First-principles data

Q: What does r2SCAN give for Fe₂Ni₃Rh (Cmmm)?
A: The lightness in the CIE L*a*b* color space is 85, the color coordinate a* is -1, the CIELAB b* is 1 and the C*_ab is 1.

Q: What does r2SCAN give for Rh₄PtZn₅ (P4/mmm)?
A: The lightness in the CIE L*a*b* color space is 77, the color coordinate a* is -1, the CIELAB b* is 0.00 and the C*_ab is 1.